First-principles data

* ilmenite-type MgSnO₃: HSE06+D3 volume of the unit cell (hexagonal axes, Z = 6) 329.1 Å³
* Cs₂LiBiBr₆ [Fm3̄m]: LDA cell volume 1272 Å³, number of atoms in the cell 40